Crystal & Space group & Theory & Principal EFG component Vzz at the Sc site [×10²¹ V/m²] & Sc quadrupolar asymmetry parameter ηQ & Sc NQCC (absolute value) [MHz] & Frequency of the uppermost Sc NQR line [MHz] \\
\hline
Sr3ScAs3 & Pnma & r²SCAN+rVV10 & -0.88 & 0.93 & 4.66 & 0.906 \\